Computed values

crystal, space group, functional, unit cell volume [Å³], number of atoms in the cell
magnesium silicide (Mg₃Si₂), No. 96, PET-MAD-S 1.6 (machine-learned potential), 375.3, 20